Computed values

[DFT-HSE06] Co2Pt [C2/m, no. 12]: net magnetization = 1.52 Bohr magnetons per atom
[DFT-r2SCAN] Ge5Si2C9 [Pm, no. 6], neutral carbon vacancy defect (Vac_{C}) (site 1 of 9), periodic cell with 32 atoms: density of electronic states g(E) within roughly 0.4 eV on either side of the Fermi level = 0.156 states/eV per atom
[r²SCAN+rVV10] CuPd(110)/WB(112): work of separation = 3.95 J m⁻², work of adhesion (capped at twice the metal surface energy) = 3.90 J m⁻², contact angle = 0 deg, interface spacing = 1.69 Å
[DFT-HSE06] HfZrVN2 [R3m, no. 160], lattice fixed to that of HfZrNbN2: calculated band gap = 0.00 eV
[DFT-r2SCAN] Mg4P6N12S [I-43m]: formation energy from the elements = -1.02 eV per atom
[DFT-r2SCAN] KTi13Ta3C11O8 [P3m1, no. 156]: shear modulus G = 47 GPa, Young's modulus = 120 GPa
[DFT-r2SCAN] Ni2RuIr [Cm, no. 8], 99Ru Mössbauer spectrum: δ(Ru) relative to metallic Ru = -0.01 mm/s, Ru Mössbauer quadrupole coupling constant e²qQ = -0.12 mm/s, electric field gradient (EFG) V_zz at ruthenium nuclei = -1.54 ×10²¹ V/m², Ru-site field-gradient asymmetry parameter = 0.61
[DFT-PBEsol] ReNiSn [F-43m, no. 216] (remark: without LO-TO splitting): ω_max(Γ) = 238 cm⁻¹